With r²SCAN, we obtain for CaS2Sr [R-3m] a magnetic moment of 0.00 μB/formula unit. Calculations on In5NdRh [P4/mmm] with r²SCAN (remark: 4f moments left out) yield a magnetic moment of 0.00 μB/formula unit. Calculations on BaN16Sc11Zr4 [I4/mmm] with r²SCAN yield a magnetic moment of 0.00 μB/formula unit. With r²SCAN, we obtain for Be2Co3Nb3P [P-6] a magnetic moment of 0.00 μB/formula unit. Calculations on rutile osmium dioxide with HSEsol (remark: in its own antiferromagnetic order) yield a magnetic moment of 0.00 μB/formula unit. Calculations on CoRhScSn [F-43m] with r²SCAN yield a magnetic moment of 0.00 μB/formula unit. Calculations on Al4Co6TaZr [Pmm2] with GGA-PBE (remark: another spin order may be lower) yield a magnetic moment of 2.96 μB/formula unit. With r²SCAN, we obtain for As8HgSi4Zn3 [P2221] a magnetic moment of 0.00 μB/formula unit. With r²SCAN+rVV10, we obtain for BaBePH [P3m1] a magnetic moment of 0.00 μB/formula unit. Calculations on ErPt2Si2 [I4/mmm] with GGA-PBEsol (remark: other calculations of this phase find no net moment) yield a magnetic moment of 2.50 μB/formula unit. Calculations on CeIrSi3 [I4mm] with GGA-PBE yield a magnetic moment of 0.45 μB/formula unit. With r²SCAN, we obtain for O4SnTi [Cmmm] a magnetic moment of 0.00 μB/formula unit. Calculations on Ga3Sc5Zn [P63/mcm] with r²SCAN yield a magnetic moment of 0.00 μB/formula unit. With r²SCAN+rVV10, we obtain for Br9Cs3Sn2 [P3m1] a magnetic moment of 0.00 μB/formula unit. Calculations on lutetium nickelate perovskite [P21/c] with r²SCAN+U yield a magnetic moment of 1.0 μB/formula unit. With r²SCAN+rVV10, we obtain for Ni2Au2Se5 [P21/c] (remark: the magnetic order is undecided) a magnetic moment of 0.32 μB/formula unit. Calculations on Cl2Mn2O [I4/mmm] with r²SCAN+U+rVV10 yield a magnetic moment of 0.00 μB/formula unit. With r²SCAN+rVV10, we obtain for CaTl2 [P63/mmc] a magnetic moment of 0.00 μB/formula unit. With r²SCAN+rVV10, we obtain for Mg4STe3 [Pmm2] a magnetic moment of 0.00 μB/formula unit. With r²SCAN, we obtain for Cr2O12W3 [Pbcn] a magnetic moment of 0.00 μB/formula unit. With r²SCAN+D4, we obtain for HfSiTe [I4/mmm] a magnetic moment of 0.00 μB/formula unit. Calculations on CoFe5Zn2 [Pbam] with GGA-PBEsol (remark: another spin order may be lower) yield a magnetic moment of 13.59 μB/formula unit. With r²SCAN, we obtain for Ba2O6SrTa [P21/c] a magnetic moment of 1.0 μB/formula unit. Calculations on CuNiO6Tm2 [R3] with r²SCAN (remark: 4f moments left out) yield a magnetic moment of 1.0 μB/formula unit. With r²SCAN, we obtain for CoLa5Pb3 [P63/mcm] a magnetic moment of 0.03 μB/formula unit. Calculations on Sc2Ni2In [P4/mbm] with GGA-PBE yield a magnetic moment of 0.00 μB/formula unit. With HISS, we obtain for MnReSi2Sr2 [P-4m2] (remark: another spin order may be lower) a magnetic moment of 3.70 μB/formula unit. Calculations on AlCaSn [P63/mmc] with r²SCAN yield a magnetic moment of 0.00 μB/formula unit. Calculations on Cu17Mn7Pd4 [P4mm] with GGA-PBE (remark: another spin order may be lower) yield a magnetic moment of 4.51 μB/formula unit. With r²SCAN+U, we obtain for O16Sc4SiV3 [C222] (remark: the magnetic order is undecided) a magnetic moment of 1.00 μB/formula unit. Calculations on Ba2AgSb [Fm-3m] with r²SCAN yield a magnetic moment of 0.00 μB/formula unit. With HSEsol, we obtain for SiS2 (silicon disulfide) [Pnma] a magnetic moment of 0.00 μB/formula unit.